Computed values

With LDA, we obtain for CdSnBi2 (space group Fm-3m) (P = 1.5 GPa) a density of states N(E) averaged over approximately EF ± 0.2 eV of 0.567 states/eV per atom and a mean carrier speed at the Fermi energy of 8.835 10⁵ m/s.
Calculations on Mg2HgS2Te (space group Cm) with PBEsol yield an enthalpy of formation of -0.8 eV per atom.
With r2SCAN, we obtain for YAgGe2S6 (space group C2/c) a ρ_calc of 3.84 g cm⁻³.
Calculations on CaGa2Bi (space group P4/mmm) with r2SCAN yield a cell volume per atom of 24 Å^3/atom.
With r2SCAN, we obtain for RbNi2S3 (space group R-3m) an enthalpy of formation of -0.8 eV per atom.
With r2SCAN, we obtain for Cs6PbF8 (space group R-3) an enthalpy of formation of -2.8 eV per atom.
With r2SCAN, we obtain for K2Ca2IrO6 (space group C2/m) a magnetic moment of 0.0 μB per atom.
With r2SCAN, we obtain for ZrTa2Ir9 (space group P4/mmm) a magnitude of the Ta quadrupole coupling constant of 89.5 MHz and a highest Ta NQR frequency of 19.2 MHz.
With r2SCAN, we obtain for YIr4B4 (space group P4_2/n) an avg. Bader charge (Y) of 1.89 e, an avg. Bader charge (Ir) of -0.63 e and an avg. Bader charge (B) of 0.16 e.
With r2SCAN, we obtain for AgBiMo2O8 (space group I-4) a largest longitudinal component of the piezoelectric stress tensor in any direction of 0.71 C/m2, a max. longitudinal piezo coefficient d of 16.6 pC/N, a highest shear-mode piezoelectric charge coefficient of 74.1 pC/N, an absolute value of the hydrostatic piezoelectric charge coefficient of 0.0 pC/N, a piezoelectric voltage constant g33 maximized over crystal orientation of 26.6 mV m/N and a maximum k_t² of 0.7 %.
Calculations on sodium hexachloromolybdate(III) (space group P-31c) with r2SCAN+U+rVV10 and HSE06 yield a highest polar LO phonon frequency of 325 cm^-1.
With r2SCAN+rVV10, we obtain for the fcc platinum(100)/cubic chromium nitride (100) interface a d_min (film–substrate) of 2.09 Å and a dipole potential step across the interface of 2.09 eV.
Calculations on Rb4Ag2As2SeS7 (space group P1) (close pair) with r2SCAN50 yield a calculated largest energy gap near the Fermi level of 5.039 eV and a calculated energy of the lowest unoccupied state relative to the highest occupied state of 5.039 eV.
With r2SCAN+rVV10, we obtain for BaSrGaGeN (space group P2_1/m) (evaluated at temperature T = 300 K) a lattice thermal conductivity along the a axis of 2.5 W/(m·K), a κL,b of 4.6 W/(m·K) and a lattice thermal conductivity κl in the c direction of 2.2 W/(m·K).
With r2SCAN, we obtain for Ag2HgSnS2Te2 (space group Aem2) a cell volume per atom of 29 Å^3/atom.
With r2SCAN, we obtain for Ba3Ga8 (space group Immm) an avg. Bader vol. (Ba) of 28.1 Å^3 and an avg. Bader vol. (Ga) of 25.0 Å^3.